Calculated properties

PtTeCl2 in #2 was studied in r2SCAN+rVV10, where its in-plane electron mass equals 0.52 m0, its electron DOS effective mass equals 0.83 m0, its conduction band effective density of states Nc at 300 K equals 1.9e+19 per cm³, its gap to the next-higher conduction band equals 0.21 eV, its hole effective mass equals 1.6 m0 and its effective hole mass in the layer plane equals 1.8 m0.
Rb3AgMo2O8 in #164 was studied in DFT-r2SCAN, where its distance to the convex hull equals 2 meV atom⁻¹, its cohesion energy equals 4.83 eV per atom and its ρ equals 4.41 g/cc.
Within DFT-r2SCAN, AgZnIn2 in #38 is found to have a number of electrons in occupied 5p states per In atom of 2.2 and an occupied In 5p band center relative to the Fermi level of -3.40 eV.
Within PET-OMat-S (machine-learned potential), La2CdCu in #123 is found to have a frequency of the lowest Γ-point optical mode (negative values denote imaginary frequencies) of 64.84 cm-1.
Ca2ThH8 in #71 was studied in r2SCAN shifted to the HSE06 gap, where its refractive index in the long-wavelength limit equals 2.30, its high-frequency relative permittivity equals 5.29, its n at 589 nm equals 2.44, its long-wavelength Δn equals 0.105, its double refraction for 589 nm light equals 0.145 and its direct absorption onset at α = 1 μm⁻¹ equals 3.30 eV.
perovskite LiNiH3 was studied in G₀W₀@r2SCAN, where its excited-electron lifetime at 2 eV from one-shot GW equals 3.2 fs, its λ_IMFP of electrons at an energy of 2 eV (G0W0) equals 3.5 nm, its λ_IMFP of electrons at an energy of 5 eV (G0W0) equals 1.7 nm, its G0W0 quasiparticle lifetime of holes 2 eV below the Fermi level equals 8.9 fs and its G0W0 hole inelastic mean free path at 2 eV equals 1.3 nm.
Within DFT-r2SCAN, Hf4CoNiAs2 in #6 is found to have an average QTAIM charge of Hf of 1.52 e, an average QTAIM charge of Co of -1.50 e, an average QTAIM charge of Ni of -1.47 e and an average QTAIM charge of As of -1.55 e.
Mn3Sb(PO4)6 in #146 was studied in r2SCAN+U, where its calculated band gap equals 0.00 eV.
Within r2SCAN+rVV10, Rb2LiCaBr5 in #36 is found to have a valence-band separation Ev1 − Ev2 of 0.00 eV.
Within DFT-r2SCAN, MgAu4Al in #12 is found to have a CIELAB lightness L* of 84, an a* value of 5, a CIELAB b* (+ yellow, − blue) of 7 and a chroma (C*ab) of 8.
Within DFT-r2SCAN, RhPt3 in #123 is found to have a reflectivity for light of wavelength 450 nm of 72 %, a reflectivity for light of wavelength 550 nm of 76 %, a reflectivity for light of wavelength 633 nm of 77 % and a reflectivity for light of wavelength 650 nm of 77 %.
Within DFT-r2SCAN, FeGeSi30 in #1 is found to have a ρ of 2.51 g/cc, an energy relative to competing phases of 107 meV atom⁻¹ and a cohesion energy of 4.56 eV per atom.
Within DFT-PBEsol, stannite-type copper zinc silicon sulfide is found to have a formation enthalpy of -0.59 eV per atom.
In deposited on Si(110) was studied in r2SCAN with HSE06 band edges, where its n-type barrier height equals 0.71 eV and its p-type barrier height equals 0.41 eV. Experimentally, In on Si has a Schottky barrier for electrons of 0.66 eV (n-type Si, electrochemically deposited polycrystalline metal, I-V).
Within DFT-r2SCAN, Ba3Cu2Al9 in #71 is found to have an ε′(633 nm) of 1.4 and an imaginary part of the dielectric function at 633 nm of 27.
Within DFT-r2SCAN, Cl substituting for Se (site 1 of 3) in CdHgSeTe in P3m1 (1 in 9) is found to have a substitution energy E_sub of -0.17 eV.